Calculated properties

According to MACE-MPA-0 (machine-learned potential), Hf₄W (I4/m, No. 87) has a unit cell volume (Z = 2) of 209.6 Å³.
At the r2SCAN meta-GGA level, CsTlSeO₃ (P3̄m1, No. 164) shows a unit cell volume of 267.2 Å³, a number of formula units Z of 2 and a volume per atom of 22.27 Å³.
At the SCAN+rVV10 level, In₂C₃N₆ (R32, No. 155) shows a unit cell volume (hexagonal axes) of 467.9 Å³ and a number of formula units Z of 3.
According to DFT (PBE), scrutinyite-type tin dioxide has a unit cell volume of 148.5 Å³, a number of formula units Z of 4 and a volume per atom of 12.37 Å³.
At the MACE-MPA-0+D3(BJ) (machine-learned potential) level, K₈Te₃Se (Pm3̄m, No. 221) shows a unit cell volume of 499.3 Å³ and a number of formula units Z of 1.
According to r2SCAN meta-GGA, Zr₂Ni₂Zn₃ (C2/m, No. 12) has a unit cell volume of 212.5 Å³ and a number of atoms in the cell of 14.
According to r2SCAN-L, ordered Sn₀.₇₅Ge₀.₂₅Se (P2/c, No. 13) has a unit cell volume (16 atoms) of 445.5 Å³ and a volume per atom of 27.85 Å³.
At the HSEsol level, Co₄Ni (Immm, No. 71) shows a unit cell volume (Z = 2) of 111.0 Å³ and a volume per atom of 11.10 Å³.
According to DFT (PBEsol), SnGe4C (Cm) has a unit cell volume of 242.3 Å³ and a number of atoms in the cell of 12.
According to r2SCAN+U, cubic strontium titanate has a unit cell volume of 59.80 Å³ and a number of atoms in the cell of 5.
According to r2SCAN+D3(BJ), W₂VS₃Se₃ (Cm, No. 8) has a unit cell volume of 341.9 Å³, a number of atoms in the cell of 18 and a volume per atom of 18.99 Å³.
According to MACE-MPA-0 (machine-learned potential), silver indium sulfide (AgInS₂) (R3̄m, No. 166) has a unit cell volume (hexagonal axes, 12 atoms) of 245.4 Å³.
According to r2SCAN meta-GGA, In2Ga3N5 (R3m) has a unit cell volume (hexagonal axes) of 392.3 Å³ and a number of formula units Z of 3.
At the r2SCAN meta-GGA level, BaAuH (P4/nmm, No. 129) shows a unit cell volume of 146.7 Å³ and a number of atoms in the cell of 6.
According to DFT (PBEsol), Co₂NiSi₆ (I4/mmm, No. 139) has a unit cell volume of 226.6 Å³ and a number of atoms in the cell of 18.
At the SevenNet-l3i5 (machine-learned potential) level, Al₂In₂SnO₈ (C2/m, No. 12) shows a unit cell volume (26 atoms) of 342.2 Å³.